Simulation summary

[revPBE+D3(BJ)] SiC3 in P-6m2: conventional cell volume (Z = 1) = 45.39 Å³
[MACE-MPA-0 (machine-learned potential)] Sr2Mg2HfScPt4 in C222: conventional cell volume = 461.1 Å³, number of atoms in the cell = 20